Simulation summary

crystal; space group; system; functional; remark; result
LaNiRhSnP; P4/nmm; -; DFT (r2SCAN); -; "rhodium 4d occupation number per atom 8.5; barycentre of the filled part of the Rh 4d band referenced to the Fermi energy -2.55 eV; tin 5s occupation number per atom 1.3; barycentre of the filled part of the Sn 5s band referenced to the Fermi energy -8.12 eV; tin 5p occupation number per atom 2.6; barycentre of the filled part of the Sn 5p band referenced to the Fermi energy -3.67 eV"
strontium aluminate; C2; (1 0 0) surface, Al₂O₂-terminated, with O beneath and, on the other side, Sr-terminated, with 2 O beneath; DFT (r2SCAN); -; "averaged surface energy E_surf 1.41 J m⁻²; energy of filled surface states above the top of the valence band 0.90 eV; energy of the lowest unoccupied surface state below the CBM 0.26 eV; mean surface stress (fxx + fyy)/2 (tension positive) 0.1 N/m"
alpha-Al2O3; R-3c; Si on Al's site next to Zr on Al's site; hybrid DFT (HSE06); "some electrons of Si_Al–Zr_Al(-4) may be the host's own; shallow levels aren't counted"; lowest stable net charge -4 e
V₆BC₃; P2₁/m; -; DFT (r2SCAN); -; "EFG tensor eigenvalue Vzz for B 0.21 ×10²¹ V/m²; B quadrupolar asymmetry parameter ηQ 0.19; size of the B NMR quadrupolar coupling CQ 0.208 MHz; highest-frequency B NQR line 0.104 MHz"
Mn2FeMoO6; P1; -; r2SCAN+U; -; V/N 11 Å^3/atom
HfCs₆S₄; P6₃mc; -; r2SCAN+rVV10; -; "cohesion energy 3.47 eV atom⁻¹; mass density 4.16 g/cm³; formation enthalpy with spin-orbit coupling -1.317 eV atom⁻¹"
Ag3PSe4; Pmn21; -; r2SCAN shifted to the HSE06 gap; -; "computed energy difference ΔE (absorption onset minus band gap) 0.31 eV; energy at which direct absorption first reaches 10 per micrometre 2.54 eV; α_direct at λ = 589 nm 4.4 per μm; theoretical maximum power conversion efficiency of a 0.5 μm thick solar cell from direct absorption 22.8 %"
Bi₂MnSc₆; P6̄2m; -; DFT (r2SCAN); -; "ρ × λ (worst axis) 65.0 ×10⁻¹⁶ Ω m²; current spin polarization 9 %"
SrSc2O4; Ama2; -; HSE06+BSE; -; "exciton binding energy (lowest direct state) 0.713 eV; n at 589 nm including e–h interaction 1.895"
ZrGeSe₃S; Cmc2₁; -; r2SCAN+rVV10; -; "bulk modulus divided by modulus of rigidity 1.48; P-wave velocity VP 3.46 km/s; transverse sound velocity 2.07 km/s; Debye-averaged speed of sound 2.29 km/s; TD 236 K; minimum lattice thermal conductivity 0.51 W/(m K)"
Mg2CdTe3; Cc; interstitial Mg, in the growth that favours it most; r2SCAN+rVV10 with HSE06 band edges; further charges may be stable; formation energy at the VBM for charge state +2 -1.33 eV
NbTa₂O₇F; Cmmm; -; hybrid DFT (HSE06); -; computed band gap 3.2 eV
Cr (110) on a Sc₂Si₂O₇ (111) substrate; -; -; r2SCAN+rVV10; "the interface didn't stay intact; this method failed a lab check: a work of adhesion's change between two substrates"; "ideal work of separation 1.64 J m⁻²; work of adhesion Wad (at most 2γ_metal) 1.64 J m⁻²; angle of contact 118 deg"
ScInCs₂S₄; P3̄m1; -; DFT-PBEsol; doubtful; harmonic mean of the directional hole effective masses 0.646 m_0
Ru₃DyB₂; P6/mmm; -; DFT (r2SCAN); -; "mean net atomic charge of Dy from Bader analysis 1.57 e; mean net atomic charge of Ru from Bader analysis -0.32 e; mean net atomic charge of B from Bader analysis -0.30 e"
Sr₅P₈; C2/m; -; r2SCAN+rVV10; -; "valence-band hole effective mass at an angle of 2° to a 0.46 m_0; effective mass of holes in the b direction 0.77 m_0; hole eff. mass (2° from ab-plane normal) 2.1 m_0"
Ca₅SrS₆; C2/m; V_{S}, on the 8j site with fractional coordinates 0.24, 0.33, 0.75; r2SCAN with HSE06 band edges; further charges may be stable; "double donor level (+2/+1) above Ev 1.74 eV; double donor level (+2/+1) below Ec 1.69 eV; donor level (+1/0) above Ev 2.89 eV; donor ionization energy (+1/0) 0.54 eV"
IrNi; I41/amd; (100) surface, 7.3 Å film; DFT (r2SCAN); -; work function φ 5.3 eV
Na5TlF8; I-4; -; r2SCAN+rVV10; -; "mass density 4.82 g/cm³; energy above the convex hull of competing phases 15 meV per atom; cohesion energy 3.81 eV atom⁻¹"
Zn₆AgCu; P6̄m2; -; DFT (r2SCAN); -; DOS(EF) 0.21 per eV per atom
AlRuBa₂O₆; Fm3̄m; strained +4.5% in shear between [110] and [001]; HSE12; not the ground state; net magnetization 0.3 μB per atom
Ga₂Ag₄La₃; C2/m; -; DFT (r2SCAN); -; "interband imaginary permittivity ε″ at 3 eV 6.7; interband imaginary permittivity ε″ at 5 eV 6.3"
ordered K₁.₇₅Li₀.₂₅Pb₂O₃; R3; -; hybrid DFT (HSE06); -; computed band gap 2.5 eV
Rb2PdI2Br4; I4/mmm; -; r2SCAN+SOC; The undoped crystal's own electrons and holes change the coefficient by 10 μV/K or more up to 10¹⁸ per cm³ at 300 K, up to 10¹⁹ at 600 K and up to 10²⁰ at 900 K, and the second set's often at heavier doping and lower temperature too. Those values, of which some even have their sign reversed, hang on the gap, and on giving electrons and holes the same relaxation time. r2SCAN usually makes a gap too narrow. HSE06 gives these bands a gap of 0.85 eV; "Seebeck coefficient S of the undoped material at 300 K -459 uV/K; Seebeck coefficient S of the undoped material at 600 K -297 uV/K; Seebeck coefficient S of the undoped material at 900 K -246 uV/K"